As1 Ba4 P11 [P1, No. 1] / PET-OMat-S (machine-learned potential) / cell volume 417.9 Å³ / number of formula units Z 1 / volume per atom 26.12 Å³
Hf2 N4 Si1 [Fd-3m, No. 227] / AM05 / cell volume (56 atoms) 638.0 Å³
Sr4AgInTe2O12 [P-1] / r2SCAN meta-GGA / cell volume 551.2 Å³ / number of formula units Z 2
orthorhombic LaTaO₄ / DFT (PBEsol) / cell volume 323.8 Å³ / number of formula units Z 4
TiSn3S2Se6 [Cm] / r²SCAN+D3(BJ) / cell volume (Z = 2) 591.6 Å³
Ag1 Ca1 P1 [P6₃/mmc, No. 194] / TM / cell volume (Z = 2) 121.3 Å³
S4 Se2 Ti1 Zr2 [P3m1, No. 156] / rev-vdW-DF2 / cell volume (Z = 1) 198.7 Å³
C1 Ti2 Tl1 [R-3m, No. 166] / r2SCAN meta-GGA / cell volume (hexagonal axes, 12 atoms) 183.1 Å³
Ge1 K1 N1 O1 [Pca2₁, No. 29] / r2SCAN meta-GGA / cell volume 243.0 Å³ / number of formula units Z 4
Sr3Ga3NbSi2O14 [P321] / r2SCAN meta-GGA / cell volume 303.1 Å³ / number of atoms in the cell 23
O5 Ru2 Zn2 [Cmc2₁, No. 36] / r2SCAN meta-GGA / cell volume (36 atoms) 389.2 Å³
ordered In₀.₂Ga₀.₈As [I-4m2, No. 119] / DFT (PBEsol) / cell volume 474.7 Å³ / number of atoms in the cell 20 / volume per atom 23.73 Å³
MgCo6As4 [P-6m2] / DFT (PBEsol) / cell volume (11 atoms) 137.4 Å³
Al1 Ni1 Zn1 [P4₂/mmc, No. 131] / SevenNet-0 (machine-learned potential) / cell volume (Z = 2) 90.07 Å³
C1 Hg2 Mn6 N1 [P4/mmm, No. 123] / PET-OMat-S (machine-learned potential) / cell volume 130.1 Å³ / number of formula units Z 1
Al2 Ba1 O6 Zr1 [P4/mmm, No. 123] / PW91 / cell volume 107.8 Å³ / number of atoms in the cell 10
CsTlGeCl5Br [Imm2] / DFT-LDA / cell volume (18 atoms) 458.7 Å³
Ag2 Pd1 Ti6 [I4/mmm, No. 139] / r2SCAN meta-GGA / cell volume 301.1 Å³ / number of formula units Z 2 / volume per atom 16.73 Å³
Ga2 Mg1 Se4 [I-42m, No. 121] / WC / cell volume (Z = 2) 347.2 Å³
Ag1 Cd1 Sc2 [P4/mmm, No. 123] / DFT (PBEsol) / cell volume (4 atoms) 81.03 Å³ / volume per atom 20.26 Å³
Rb2ZnSe2 [Ibam] / r2SCAN meta-GGA / cell volume 647.1 Å³ / number of formula units Z 4 / volume per atom 32.36 Å³
Cd1 Pb1 Te2 [Cm, No. 8] / rev-vdW-DF2 / cell volume 271.6 Å³ / number of atoms in the cell 8
Au1 La1 [Pnma, No. 62] / r2SCAN meta-GGA / cell volume 220.9 Å³ / number of atoms in the cell 8 / volume per atom 27.61 Å³
I6 Na1 Pb2 Tl1 [P4/mmm, No. 123] / DFT (PBEsol) / cell volume 477.9 Å³ / number of atoms in the cell 10 / volume per atom 47.79 Å³
K2 Te3 [C2/c, No. 15] / r2SCAN meta-GGA / cell volume 765.6 Å³ / number of atoms in the cell 20
zabuyelite (Li₂CO₃) / rev-vdW-DF2 / cell volume 239.3 Å³ / number of atoms in the cell 24
Ca1 Lu2 O4 [Pnma, No. 62] / r2SCAN meta-GGA / cell volume 367.6 Å³ / number of formula units Z 4
Ba1 Si2 [P6/mmm, No. 191] / DFT (PBEsol) / cell volume (Z = 1) 72.43 Å³
As2 Li2 Na1 Y1 [P-3m1, No. 164] / DFT (PBEsol) / cell volume 111.6 Å³ / number of formula units Z 1
Ni1 Sb1 [Fm-3m, No. 225] / r2SCAN meta-GGA / cell volume 142.4 Å³ / number of formula units Z 4
CdI2-type SnSe₂ / MACE-MPA-0+D3(BJ) (machine-learned potential) / cell volume 77.29 Å³ / number of atoms in the cell 3 / volume per atom 25.76 Å³
Au1 Zn3 Zr1 [P2₁/m, No. 11] / r2SCAN meta-GGA / cell volume (Z = 2) 162.1 Å³